DFT results

When Va_Lu^{0} in Lu4Hf3O12 (P-1, no. 2) (2i, frac. coords. 0.31 0.13 0.61, μ_Lu at the Lu-rich limit) is calculated with r2SCAN, the formation energy is 14.0 eV.